Simulation summary

Calculations on Nb2Ru7Co (P3m1) with HSE06 hybrid DFT (remark: doubtful) yield a unit cell volume (Z = 1) of 140.8 Å³ and a volume per atom of 14.08 Å³.

With MACE-MPA-0+D3(BJ) (machine-learned potential), we obtain for wolframite-type zinc tungsten oxide a unit cell volume (Z = 2) of 136.4 Å³.

Calculations on Al4CoCuTi4 (Amm2, orthorhombic) with r2SCAN meta-GGA yield a unit cell volume of 294.4 Å³, a number of formula units Z of 2 and a volume per atom of 14.72 Å³.

Calculations on MgNb2O8V2 (C2, monoclinic) with r2SCAN+U yield a unit cell volume of 333.6 Å³ and a number of formula units Z of 2.

With r2SCAN+rVV10, we obtain for F2NReSeY (P-1, triclinic) a unit cell volume (Z = 8) of 769.4 Å³.

Calculations on Tc2O7 (Pbca) with r2SCAN+rVV10 yield a unit cell volume (36 atoms) of 523.1 Å³.

With PET-MAD-S 1.6 (machine-learned potential), we obtain for Pb2ZrTiN4 (P4mm) a unit cell volume of 122.4 Å³, a number of formula units Z of 1 and a volume per atom of 15.30 Å³.

Calculations on Ag2BaSe4Si (I-42m, tetragonal) with HSE06 hybrid DFT yield a unit cell volume (16 atoms) of 424.0 Å³ and a volume per atom of 26.50 Å³.

With r2SCAN meta-GGA, we obtain for Mg5TeSe4 (Immm) a unit cell volume of 433.3 Å³, a number of formula units Z of 2 and a volume per atom of 21.67 Å³.

Calculations on Sc2OsNi (P4/mmm) with r2SCAN meta-GGA yield a unit cell volume of 64.23 Å³, a number of formula units Z of 1 and a volume per atom of 16.06 Å³.

Calculations on La6As3P (Cm) with MACE-MPA-0 (machine-learned potential) yield a unit cell volume of 666.7 Å³, a number of formula units Z of 2 and a volume per atom of 33.34 Å³.

Calculations on Mg2GeO4 (Cmc21) with rigid-ion Morse (force field) yield a unit cell volume of 269.6 Å³ and a number of formula units Z of 4.

With SOGGA11, we obtain for MgAgAs-type ErPtSb a unit cell volume of 289.6 Å³ and a number of atoms in the cell of 12.

With WC, we obtain for AlSbSeZn (R3m, rhombohedral) a unit cell volume (hexagonal axes, Z = 3) of 318.7 Å³.

Calculations on InRhPdZn (F-43m) with DFT (PBEsol) yield a unit cell volume of 241.1 Å³, a number of atoms in the cell of 16 and a volume per atom of 15.07 Å³.

With DFT-LDA, we obtain for Tl3CuNb2Se12 (P21/c) a unit cell volume of 1761 Å³ and a number of atoms in the cell of 72.